Simulation summary

PBEsol+DMFT gives Ta2NbTe4 in Pm a Sommerfeld parameter γ of 9.653 mJ/(mol K²). r²SCAN predicts that CeVOSe2 in C2/m has a formation energy relative to the convex hull of 0.0 meV per atom, an energy of cohesion of 5.49 eV/atom, a DOS(E_F) of 0.76 per eV per atom, a γ_band of 8.95 mJ/(mol K²) and a density ρ of 6.47 g/cm3.